First-principles data

r2SCAN predicts that orthorhombic MoW3Nb [No. 42] (pressure: 4 GPa) has a longest distance from Mo to its first shell of neighbours of 2.747 Å and a change in volume of -1.378 %.
r2SCAN+D3(BJ) gives monoclinic MoW3Se4Te4 [No. 8] (uniaxial strain ε = -1% along [100]) a longest distance from Mo to its first shell of neighbours of 2.711 Å and a mean transverse strain of 0.075 %.